| Formula | Space group | Theory | Result |
|---|---|---|---|
| Au1 In1 S1 | No. 67 | PET-MAD-S 1.6 (machine-learned potential) | volume of the conventional unit cell 344.7 Å³; number of atoms in the cell 12 |
| Au4 Ga1 | No. 65 | r²SCAN | unit cell volume (Z = 2) 184.2 Å³; volume per atom 18.42 Å³ |
| Ge1 Si5 | No. 44 | PET-OMAD-S (machine-learned potential) | cell volume V (12 atoms) 244.9 Å³ |
| C4 Rh1 Sc3 | No. 12 | PBE | cell volume V 373.8 Å³; number of formula units Z 4 |
| Br6 In2 K1 Y1 | No. 146 | HSE06 | cell volume V (hexagonal axes) 1183 Å³; number of formula units Z 3 |
| Rb2Cs2Se3S3 | Cm | PET-MAD-S 1.6 (machine-learned potential) | unit cell volume 690.9 Å³; number of atoms in the cell 20; volume per atom 34.55 Å³ |
| B2 Lu1 Ni2 Rh1 | No. 74 | r²SCAN | conventional cell volume (24 atoms) 268.3 Å³ |
| B2 C1 Pt2 Y1 | No. 139 | r²SCAN | conventional cell volume 154.1 Å³; number of formula units Z 2 |